DFT results

Formula; Symmetry; Method; Result
Sc2Ir2Zn; C2/c; r2SCAN; "energy above hull 123 meV/atom; cohesive energy 5.57 eV/atom; states at Fermi level 0.35 per eV per atom; unenhanced Sommerfeld coefficient 4.20 mJ/(mol K²); density 10.1 g/cm³; formation energy with spin-orbit coupling -0.807 eV/atom"
Ga3ZnPt4Ba2; #115; r2SCAN; "energy above hull 34 meV/atom; cohesive energy 4.52 eV/atom; states at Fermi level 0.44 per eV per atom; unenhanced Sommerfeld coefficient 10.4 mJ/(mol K²); density 10.56 g/cm³; formation energy with spin-orbit coupling -0.808 eV/atom"
CuNi4CoMo2; #123; PBEsol+DMFT; electronic heat capacity coefficient γ 60.416 mJ/(mol K²)
Ag4PoSe; #38; r2SCAN; "energy above hull 43 meV/atom; cohesive energy 2.72 eV/atom; states at Fermi level 0.013 per eV per atom; unenhanced Sommerfeld coefficient 0.18 mJ/(mol K²); density 8.50 g/cm³; formation energy with spin-orbit coupling 0.002 eV/atom"
Al4GaAgS8; #111; r2SCAN; "isochoric heat capacity (50 K) 67 J/(mol K); isochoric heat capacity (100 K) 151 J/(mol K); isochoric heat capacity (200 K) 256 J/(mol K); isochoric heat capacity (298 K) 300 J/(mol K); isochoric heat capacity (600 K) 335 J/(mol K); isochoric heat capacity (1000 K) 344 J/(mol K)"
Pd9ZrMg2; #123; r2SCAN; "energy above hull 13 meV/atom; cohesive energy 4.44 eV/atom; states at Fermi level 0.82 per eV per atom; unenhanced Sommerfeld coefficient 23.3 mJ/(mol K²); density 9.80 g/cm³"
Sn3Cu7Co2; #156; PBEsol+DMFT; electronic heat capacity coefficient γ 25.02 mJ/(mol K²)
In8CoMg2; #123; r2SCAN; "energy above hull 50 meV/atom; cohesive energy 2.50 eV/atom; states at Fermi level 0.40 per eV per atom; unenhanced Sommerfeld coefficient 10.3 mJ/(mol K²); density 6.82 g/cm³"
Al2SbP; #115; r²SCAN+rVV10; "vibrational entropy (50 K) 10.4 J/(mol K); vibrational entropy (100 K) 32.0 J/(mol K); vibrational entropy (200 K) 73.6 J/(mol K); vibrational entropy (298 K) 106.0 J/(mol K); vibrational entropy (600 K) 170.4 J/(mol K); vibrational entropy (1000 K) 220.4 J/(mol K)"
OsScLi2O6; #14; r2SCAN; "energy above hull 45 meV/atom; cohesive energy 5.33 eV/atom; states at Fermi level 0.30 per eV per atom; unenhanced Sommerfeld coefficient 7.1 mJ/(mol K²); density 5.58 g/cm³; formation energy with spin-orbit coupling -2.101 eV/atom"
Cs3CdCl5; I4/mcm; r²SCAN+rVV10; "vibrational entropy (50 K) 103.5 J/(mol K); vibrational entropy (100 K) 214.2 J/(mol K); vibrational entropy (200 K) 351.9 J/(mol K); vibrational entropy (298 K) 437.4 J/(mol K); vibrational entropy (600 K) 592.2 J/(mol K); vibrational entropy (1000 K) 706.5 J/(mol K)"
Ca4GeSi; #166; r2SCAN; "isochoric heat capacity (50 K) 40.8 J/(mol K); isochoric heat capacity (100 K) 97.2 J/(mol K); isochoric heat capacity (200 K) 132.6 J/(mol K); isochoric heat capacity (298 K) 141.6 J/(mol K); isochoric heat capacity (600 K) 147.6 J/(mol K); isochoric heat capacity (1000 K) 148.8 J/(mol K)"
Ga9Cu2La3; #71; r2SCAN; "energy above hull 84 meV/atom; cohesive energy 3.77 eV/atom; states at Fermi level 0.43 per eV per atom; unenhanced Sommerfeld coefficient 14.3 mJ/(mol K²); density 7.09 g/cm³"
AlGaNi2CoFeNb2; #25; PBEsol+DMFT; electronic heat capacity coefficient γ 40.528 mJ/(mol K²)
Sn2NiY8; #12; r2SCAN; "energy above hull 113 meV/atom; cohesive energy 4.39 eV/atom; states at Fermi level 0.78 per eV per atom; unenhanced Sommerfeld coefficient 20.1 mJ/(mol K²); density 5.40 g/cm³; formation energy with spin-orbit coupling -0.382 eV/atom"
Al12AgSc4; #229; r2SCAN; "energy above hull 73 meV/atom; cohesive energy 4.03 eV/atom; states at Fermi level 0.34 per eV per atom; unenhanced Sommerfeld coefficient 13.8 mJ/(mol K²); density 3.40 g/cm³"